[LAK] Rb2Sn2AsBi in P3m1: cell volume = 236.6 Å³, number of formula units Z = 1
[r²SCAN] Sr2CuPAs in #36: cell volume V = 529.3 Å³, number of atoms in the cell = 20, volume per atom = 26.47 Å³
[PET-OMat-S (machine-learned potential)] CdZnSe2 in #166: cell volume V (hexagonal axes) = 258.6 Å³, number of formula units Z = 3, volume per atom = 21.55 Å³
[PBE] HfZrGe2O8 in #21: volume of the conventional unit cell = 305.9 Å³, number of formula units Z = 2, volume per atom = 12.75 Å³
[r²SCAN+rVV10] SbP2O6F2 in #147: unit cell volume = 150.3 Å³, number of formula units Z = 1
[PBEsol] BaSbAsP in #5: cell volume V (Z = 4) = 440.7 Å³, volume per atom = 27.55 Å³
[r²SCAN+rVV10] Mg3TaON3 in #8: cell volume V = 161.1 Å³, number of formula units Z = 2
[SevenNet-0 (machine-learned potential)] Ir7Ni3 in #12: unit-cell volume = 270.8 Å³, number of formula units Z = 2
[PBEsol] LuCuSi in #194: cell volume = 101.6 Å³, number of atoms in the cell = 6
[r²SCAN+SOC] YZrIr2Al in #119: cell volume = 198.7 Å³, number of atoms in the cell = 10
[r²SCAN] NaNdSe2 in R-3m: unit cell volume (hexagonal axes, 12 atoms) = 326.7 Å³
[r²SCAN+D3(BJ)] NaAlP2Se6 in #5: cell volume (20 atoms) = 482.7 Å³, volume per atom = 24.13 Å³